DFT results

Compound & System & Method & Remark & Segregation energy E$_{seg}$ referenced to 4H-SiC bulk (negative = favors interface) [eV] \\
\hline
As-doped TiC(111)/4H-SiC(0001) interface (As on Si site) & incorporated dose: 0.76x10^14 at/cm2 & r2SCAN meta-GGA & the reference site may not be converged; an idealized interface; this method failed its lab check on Si and Ge & -1.75 \\